DFT results

At the r2SCAN+rVV10 level, RhCaSr$_{3}$ in C222$_{1}$, No. 20 shows a colour CIELAB (L*) of 77, a colour CIELAB (a*) of 1, a colour CIELAB (b*) of 6 and a colour CIELAB (C*) of 6.
At the HSE06 + spin-orbit coupling level, hole-type charge carriers in WY$_{6}$O$_{12}$ in R$\bar{3}$, No. 148 shows a Seebeck coefficient at 600 K (doping 1e+18 per cm³) of 825 μV/K, a Seebeck coefficient at 600 K (doping 1e+19 per cm³) of 627 μV/K, a Seebeck coefficient at 600 K (doping 1e+20 per cm³) of 428 μV/K and a Seebeck coefficient at 600 K (doping 1e+21 per cm³) of 230 μV/K.
At the r2SCAN+rVV10 level, Bi$_{2}$Mg$_{2}$Sr in I4/mmm, No. 139 shows a mean electron effective mass of 0.31 m_e.
At the HSE06 level, Sm$_{2}$SeS$_{2}$ in Immm, No. 71 (remark: 4f levels left out) shows a calculated band gap of 2.62 eV.
According to GAM, Bi$_{2}$RuKO$_{6}$ in R3, No. 146 ((0001) biaxial strain, ε = -3.6%) has a net magnetic moment of 0.30 μB/atom.
According to r2SCAN+rVV10 with HSE06 band edges, B$_{2}$O$_{3}$(01$\bar{1}$1) (trigonal boria type) covered by In(101) has an electron barrier of 2.60 eV.
At the r2SCAN+rVV10 level, GaInCuAgTe$_{4}$ in I$\bar{4}$, No. 82 shows a rms displacement along one axis at 298 K (Ag) of 0.158 Å, a rms displacement along one axis at 298 K (Cu) of 0.141 Å, a rms displacement along one axis at 298 K (In) of 0.125 Å, a rms displacement along one axis at 298 K (Ga) of 0.118 Å and a rms displacement along one axis at 298 K (Te) of 0.117 Å.
According to r2SCAN, Ag$_{3}$Y$_{3}$Ge$_{2}$Si in P$\bar{6}$2m, No. 189 has a formation energy of -0.70 eV/atom.
According to r2SCAN, LuScO3 in P63/mmc has a strongest infrared line of 288 cm-1, a strongest infrared line's intensity of 1762 km/mol, a total infrared intensity of 4632 km/mol and a highest polar longitudinal frequency of 698 cm-1.
According to r2SCAN, PbAuSm in P6$_{3}$/mmc, No. 194 has a plasma frequency of 2.80 eV, a rms Fermi velocity of 4.15 ×10⁵ m/s, a resistivity times mean free path of 29.9 ×10⁻¹⁶ Ω m², a lowest plasma frequency of 2.05 eV, a highest plasma frequency of 3.11 eV and a resistivity times mean free path along best axis of 25.6 ×10⁻¹⁶ Ω m².
According to r2SCAN, the (2 1 1) surface of IrZr$_{2}$ in I4/mcm, No. 140 (Ir-terminated, with Zr beneath) has a tensile surface stress averaged over directions of 1.7 N/m.
At the r2SCAN level, Al$_{3}$NiSr in Pnma, No. 62 shows a mean Bader basin volume (Sr) of 19.1 Å³, a mean Bader basin volume (Ni) of 28.0 Å³ and a mean Bader basin volume (Al) of 16.0 Å³.
At the LDA level, the (11-20) surface of MgCd3ZnTe5 in R3m (9.0 Å film) shows a surface electron affinity of 3.82 eV.
According to r2SCAN+U, NiMgP$_{2}$O$_{7}$ in P$\bar{1}$, No. 2 has an energy above hull of 4 meV/atom and a density of 3.59 g/cm³.
At the HSE06 + spin-orbit coupling level, n-type carriers in UPbBa$_{2}$O$_{6}$ in Fm$\bar{3}$m, No. 225 (remark: The electrons are so heavy that they may hop rather than move in bands, which the calculation assumes) shows a Seebeck coefficient at 600 K (doping 1e+18 per cm³) of -1014 μV/K, a Seebeck coefficient at 600 K (doping 1e+19 per cm³) of -817 μV/K, a Seebeck coefficient at 600 K (doping 1e+20 per cm³) of -619 μV/K and a Seebeck coefficient at 600 K (doping 1e+21 per cm³) of -426 μV/K.
According to r2SCAN+U, InFeF$_{3}$ in I4/mcm, No. 140 has an electron density of states mass of 0.50 m_e, an effective density of conduction states at 300 K of 8.7e+18 per cm³, a distance to the next conduction band of its spin of 1.23 eV, a hole density of states mass of 29 m_e, an effective density of valence states at 300 K of 4e+21 per cm³ and a distance to the next valence band of its spin of 0.67 eV.